r2SCAN+rVV10 predicts that F7RuZn (C2/m) has a unit cell volume of 449.6 Å³ and a number of atoms in the cell of 36.